{"compound": "RePt6Zn", "space_group": "P4/mmm, no. 123", "method": "PBEsol", "unit cell volume (Z = 1) [Å³]": 117.5}
{"compound": "Ba4SbBiO", "space_group": "I4mm, no. 107", "method": "PBEsol", "unit-cell volume (14 atoms) [Å³]": 501.0, "volume per atom [Å³]": 35.79}
{"compound": "In6S2Se2Te5", "space_group": "C2/m, no. 12", "method": "rVV10", "unit-cell volume [Å³]": 881.5, "number of atoms in the cell": 30}
{"compound": "MgNi6Al5", "space_group": "Immm, no. 71", "method": "r²SCAN", "volume of the unit cell (Z = 2) [Å³]": 288.2}
{"compound": "PtMnSb", "space_group": "I-4m2, no. 119", "method": "PBE", "remark": "not the ground state", "volume of the unit cell [Å³]": 122.0, "number of formula units Z": 2, "volume per atom [Å³]": 20.34}
{"compound": "Ti2Mo2Ru", "space_group": "I4/mmm, no. 139", "method": "r2SCAN+D3(BJ)-ATM", "unit cell volume (Z = 2) [Å³]": 150.5}
{"compound": "HfTiGe2", "space_group": "Amm2, no. 38", "method": "LDA", "cell volume V [Å³]": 132.5, "number of formula units Z": 2, "volume per atom [Å³]": 16.56}
{"compound": "TiNbAl2", "space_group": "P4/mmm", "method": "r²SCAN", "volume of the unit cell [Å³]": 65.06, "number of atoms in the cell": 4, "volume per atom [Å³]": 16.26}
{"compound": "RuSn8", "space_group": "P-62m", "method": "AM05", "unit-cell volume [Å³]": 222.5, "number of formula units Z": 1}
{"compound": "zinc-blende ZnS", "space_group": "F-43m, no. 216", "method": "Stillinger-Weber (force field)", "unit cell volume [Å³]": 158.0, "number of atoms in the cell": 8}
{"compound": "K3BiTe3", "space_group": "P213, no. 198", "method": "r2SCAN+rVV10", "volume of the unit cell [Å³]": 1084, "number of atoms in the cell": 28, "volume per atom [Å³]": 38.73}
{"compound": "Ba3GaAl5Si2O16", "space_group": "P1, no. 1", "method": "r²SCAN", "volume of the conventional unit cell (27 atoms) [Å³]": 409.1}
{"compound": "Mg3Hg2Se5", "space_group": "R3m, no. 160", "method": "PBEsol", "cell volume (hexagonal axes) [Å³]": 819.3, "number of formula units Z": 3}
{"compound": "In2AsP", "space_group": "P-4m2, no. 115", "method": "LDA", "conventional cell volume [Å³]": 104.0, "number of formula units Z": 1}
{"compound": "wurtzite AlP", "space_group": "P63mc, no. 186", "method": "GFN1-xTB (tight binding)", "unit cell volume (Z = 2) [Å³]": 86.01}
{"compound": "NiRh", "space_group": "P4/mmm", "method": "r²SCAN", "unit cell volume (Z = 1) [Å³]": 24.92}
{"compound": "NaBa2CuO3", "space_group": "P4/mmm, no. 123", "method": "r²SCAN", "unit-cell volume (Z = 1) [Å³]": 134.5, "volume per atom [Å³]": 19.21}
{"compound": "ordered Cd0.25Hg0.75S0.625Se0.375", "space_group": "P3m1, no. 156", "method": "PET-OMat-S (machine-learned potential)", "volume of the unit cell (16 atoms) [Å³]": 450.8, "volume per atom [Å³]": 28.18}
{"compound": "Fe(OH)3", "space_group": "Pc, no. 7", "method": "r2SCAN+U+rVV10", "volume of the conventional unit cell [Å³]": 110.0, "number of formula units Z": 2}
{"compound": "TiMoS3Se", "space_group": "P3m1", "method": "PBE+D3(BJ)", "volume of the unit cell [Å³]": 110.3, "number of formula units Z": 1}
{"compound": "Ba9W7O27", "space_group": "R-3m, no. 166", "method": "r²SCAN", "unit-cell volume (hexagonal axes) [Å³]": 1789, "number of atoms in the cell": 129}
{"compound": "Sc2ZrO", "space_group": "P63/mmc", "method": "PBEsol", "unit cell volume [Å³]": 134.4, "number of atoms in the cell": 8}
{"compound": "Ta4PI", "space_group": "P4mm, no. 99", "method": "rev-vdW-DF2", "unit cell volume (6 atoms) [Å³]": 118.1}
{"compound": "HgTaO3", "space_group": "P41212, no. 92", "method": "r²SCAN", "unit cell volume [Å³]": 595.6, "number of atoms in the cell": 40}
{"compound": "CsCr3As3", "space_group": "P21/m, no. 11", "method": "r2SCAN+rVV10", "volume of the unit cell [Å³]": 343.0, "number of formula units Z": 2}
{"compound": "BaCoIrO6", "space_group": "P312", "method": "r2SCAN+U", "unit cell volume (9 atoms) [Å³]": 126.6}
{"compound": "ordered Sr0.25Ca0.75O", "space_group": "Pm-3m, no. 221", "method": "TPSS", "unit-cell volume (8 atoms) [Å³]": 119.2}
{"compound": "TiV3Mn4", "space_group": "Pmmm", "method": "PBEsol", "cell volume (Z = 1) [Å³]": 93.69}
{"compound": "TaMo3", "space_group": "P2/m", "method": "PBEsol", "cell volume V (4 atoms) [Å³]": 63.33}
{"compound": "alpha-Ti", "method": "MACE-MPA-0 (machine-learned potential)", "cell volume (2 atoms) [Å³]": 34.56, "volume per atom [Å³]": 17.28}
{"compound": "MnZnO2", "space_group": "P-4m2, no. 115", "method": "PBEsol", "cell volume [Å³]": 49.41, "number of atoms in the cell": 4, "volume per atom [Å³]": 12.35}
{"compound": "Sr2SiF8", "space_group": "C2/m, no. 12", "method": "WC", "cell volume (22 atoms) [Å³]": 311.4}